| compound | space group | functional | remark | result |
|---|---|---|---|---|
| Hf3Cu4Ga4 | Immm | r2SCAN | - | cell volume V 339.2 Å³; number of atoms in the cell 22 |
| Zn2GeSiAs4 | I-4 | r2SCAN | - | cell volume V (16 atoms) 351.8 Å³; volume per atom 21.99 Å³ |
| RbAcSe2 | P63/mmc | r2SCAN | - | unit cell volume (Z = 2) 293.7 Å³ |
| Na2Mn2AsSb | P4mm | PBEsol | - | unit-cell volume (6 atoms) 125.5 Å³ |
| Zn2CdO3 | Immm | PBEsol | - | conventional cell volume 129.7 Å³; number of formula units Z 2 |
| Li5TaO5 | C2/m | rSCAN | - | cell volume 212.6 Å³; number of atoms in the cell 22 |
| Co2Cu3Pt3 | Pm | PET-OMat-S (machine-learned potential) | - | unit-cell volume 105.6 Å³; number of atoms in the cell 8 |
| CaNi4B4 | P42/nmc | PBE | - | unit cell volume (Z = 2) 179.5 Å³ |
| HfSn3O8 | C2/m | PBE | - | volume of the unit cell 307.6 Å³; number of atoms in the cell 24 |
| Pd2AlIn3 | Pn-3m | PBEsol | - | unit cell volume 245.1 Å³; number of atoms in the cell 12 |
| LiY3Pd2Zn2 | R-3m | revPBE | - | unit cell volume (hexagonal axes) 558.1 Å³; number of atoms in the cell 24; volume per atom 23.25 Å³ |
| V2TlS2 | I4/mmm | PET-OMAD-S (machine-learned potential) | - | cell volume (10 atoms) 185.4 Å³ |
| CrMnRuSb | F-43m | PBEsol | doubtful | unit-cell volume (16 atoms) 226.6 Å³ |
| Al2AsP | P-4m2 | r2SCAN | - | cell volume V 86.90 Å³; number of formula units Z 1; volume per atom 21.72 Å³ |
| Y2CuZnP2O2 | P-4m2 | MACE-MPA-0 (machine-learned potential) | - | unit cell volume (8 atoms) 125.9 Å³ |
| CuInCr4Se8 | F-43m | r2SCAN | - | cell volume 1203 Å³; number of atoms in the cell 56; volume per atom 21.49 Å³ |
| B2PN | P-4m2 | GFN1-xTB (tight binding) | - | volume of the unit cell 35.47 Å³; number of formula units Z 1 |
| Y2Sc3Ir2 | C2/m | r2SCAN | - | unit cell volume (Z = 2) 322.6 Å³ |
| K2MgPdF6 | P4/mmm | r2SCAN | - | unit cell volume (Z = 2) 284.0 Å³ |
| NiPd3Pt4Sn4 | Cm | PBEsol | - | unit cell volume 401.6 Å³; number of formula units Z 2; volume per atom 16.73 Å³ |
| Al7TiTa16O48 | Fmm2 | r2SCAN | - | cell volume V (Z = 4) 3110 Å³ |
| Cu2AuInBi2 | Cmcm | r2SCAN+rVV10 | - | cell volume (Z = 4) 518.4 Å³; volume per atom 21.60 Å³ |
| Sc3P2Te | P63/mmc | r2SCAN | - | conventional cell volume 249.1 Å³; number of atoms in the cell 12 |
| Ti2Se3Te | P-6m2 | LDA | - | conventional cell volume 258.8 Å³; number of formula units Z 2 |